According to M06-SX, B5N3PAs in Imm2 has a theoretical band gap of 1.42 eV. According to r²SCAN, the (11-20) surface of HfAuAl in P63/mmc (6.7 Å film) has a theoretical band gap of 0.00 eV. According to r²SCAN, Sr4InP (strontium indium phosphide) in P4/mmm has a magnetisation of 0.001 T and a spin polarisation at Fermi level of 74 %. According to r2SCAN+rVV10 with HSE06 band edges, a silicon-on-gallium substitution in wurtzite gallium antimonide has a transition level above valence band (+1/0) of 0.73 eV and a transition level below conduction band (+1/0) of 0.01 eV. At the r2SCAN+rVV10 level, PtC8H12S4 in P-1 shows a formation energy of -0.12 eV per atom. At the r2SCAN+U level, Ba2NiPdO5 (barium nickel palladium oxide) in C2/m (remark: the magnetic order is undecided) shows a largest atomic moment of 0.99 μB, a magnetisation of 0.02 T, a size of the spin polarisation at Fermi level of 24 % and a lead of parallel spins over the best other order of 1 meV per magnetic atom. At the r2SCAN+rVV10 level, 30.1Bi2O3–20.3Ga2O3–24.1TiO2–25.6TeO2 glass (mol%) (remark: a learned potential made the glass) shows a density of 6.582 g/cm³, a Young's modulus of 62.758 GPa, a mean coordination of the cations of 5.018, a mean bond length of 2.105 Å and a formation energy of -1.818 eV/atom. At the r²SCAN level, Ta2OsC (tantalum osmium carbide) in P6_3/mmc shows a density of 16.97 g/cm³, an energy above competing phases of 108 meV/atom, a cohesive energy of 8.35 eV/atom and a states at Fermi level of 0.57 per eV per atom. According to HSE06, CaBaGe4S10 in P1 has a theoretical smallest direct gap of 1.767 eV. At the SCAN+rVV10 level, Ta2Na2SeS3 in P3m1 shows a hole mass (harmonic mean over directions) of 0.622 m_e. According to r2SCAN+rVV10, MoNOF7 in Cm has a net magnetic moment of 0.00 μB per atom. At the r²SCAN level, SrZnH4 (strontium zinc hydride) in I4_1/a shows a formation energy of -0.38 eV per atom. At the r²SCAN level, the Ti-Pt compound TiPt5 in Cmmm shows a mean Bader basin volume (Ti) of 8.6 Å³ and a mean Bader basin volume (Pt) of 16.5 Å³. At the r2SCAN+rVV10 level, LiGeO2F in C2/m shows a bulk modulus of 119 GPa. At the PBEsol level, NbIrPb in F-43m shows a lowest optical phonon at the zone centre (negative if imaginary) of 157.7 cm⁻¹. According to r²SCAN, Mg3WN4 (magnesium tungsten nitride) in Pmn2_1 has a percent change of axes for 1 percent of volume (a) of 0.24, a percent change of axes for 1 percent of volume (b) of 0.25 and a percent change of axes for 1 percent of volume (c) of 0.51. At the optB88-vdW level, YTaAs (yttrium tantalum arsenide) in I4/mmm (+1.5% (001) biaxial strain) shows a volume of 20.9 Å³ per atom. According to r2SCAN+rVV10, the Cmcm DyCl3(001)/I-42d CuBSe2(110) interface has a work of separation of 0.184 J/m², a shortest distance across of 3.31 Å and an interface dipole of 0.0821 eV. According to r2SCAN+U, Nd3Ti3O8Se2 in P21/m has a volume of 15.4 Å³ per atom. According to r2SCAN+rVV10, YSc3Sb4 (yttrium scandium antimonide) in Cmmm has a shear modulus of 41.3 GPa, a Young's modulus of 104 GPa, a Poisson ratio of 0.25, a density of 5.62 g/cm³, a hydrostatic bulk modulus of 70.3 GPa and a universal anisotropy index of 1.1. At the PBEsol level, the Sc-Ni-Au-Ga compound Sc4NiAu2Ga in R-3m shows a density of states within about 0.2 eV of the Fermi level of 0.691 states/eV per atom, a shear modulus (Hill average) of 38.41 GPa, a Young's modulus (Hill average) of 103.2 GPa, an elastic constant C11 of 166.6 GPa, an elastic constant C12 of 92.72 GPa and an elastic constant C13 of 69.93 GPa. According to r2SCAN+rVV10, Cd4BeTe5 (cadmium beryllium telluride) in I-4 has an energy above hull of 11 meV/atom, a cohesive energy of 2.67 eV/atom, a density of 5.75 g/cm³ and a formation energy with spin-orbit coupling of -0.486 eV/atom. According to r²SCAN, a substitutionally disordered alloy of Zn0.25Mg0.75TiO3 in R-3 has a mean nearest neighbour distances (Zn–O) of 2.12 Å and a mean nearest neighbour distances (Mg–O) of 2.10 Å. At the rVV10 level, the neutral tantalum self-interstitial in HfZrTaS6 (hafnium zirconium tantalum sulfide) in P312 (supercell of 27 atoms) shows a density of states within about 0.4 eV of the Fermi level of 0.372 states/eV per atom. According to r²SCAN, Ga4PAsSb2 in Pmm2 (+1.5% uniaxial strain along [010], other dimensions held) has a lowest optical phonon at the zone centre (negative if imaginary) of 59.66 cm⁻¹. According to r2SCAN+U, Mg2NiNb2O8 (magnesium nickel niobium oxide) in C2/c has a rms displacement at 298 K (Mg, a) of 0.085 Å, a rms displacement at 298 K (Mg, b) of 0.071 Å, a rms displacement at 298 K (Mg, c) of 0.069 Å, a rms displacement at 298 K (Ni, a) of 0.072 Å, a rms displacement at 298 K (Ni, b) of 0.071 Å and a rms displacement at 298 K (Ni, c) of 0.066 Å. At the r²SCAN level, the Au-Pt-Zn compound AuPt2Zn in P4/mmm shows a formation energy of -0.28 eV per atom. At the r2SCAN+U level, K2TiF5 (potassium titanium fluoride) in Pnma shows a mean phonon frequency (K) of 122 cm-1, a mean phonon frequency (Ti) of 319 cm-1 and a mean phonon frequency (F) of 257 cm-1. According to r²SCAN, recoil-free γ-ray resonance absorption by tin-119 in La-Ta-Pt-Sn compound LaTaPt2Sn2 in Pmn2_1 has a mean isomer shift against CaSnO3 or SnO2 of 1.66 mm/s. According to HSE06 with spin–orbit coupling, p-type conduction in beta-sodium aluminate has a Seebeck coefficient at 900 K (doping 1e+18 per cm³) of 861 μV/K, a Seebeck coefficient at 900 K (doping 1e+19 per cm³) of 662 μV/K, a Seebeck coefficient at 900 K (doping 1e+20 per cm³) of 464 μV/K and a Seebeck coefficient at 900 K (doping 1e+21 per cm³) of 265 μV/K. At the r²SCAN level, BaRu2P2 (barium ruthenium phosphide) in I4/mmm shows a field gradient Vzz (Ba) of -12.1 ×10²¹ V/m², a field gradient's asymmetry (Ba) of 0.00, a quadrupole coupling size (Ba) of 68.9 MHz, a highest NQR line (Ba) of 34.5 MHz, a field gradient Vzz (Ru) of 5.84 ×10²¹ V/m² and a field gradient's asymmetry (Ru) of 0.00. At the r²SCAN level, the (210) surface of PdP2O6 in Pmna (ending in half a plane of O over PO, from the bulk band edges) shows a surface ionization energy of 8.11 eV.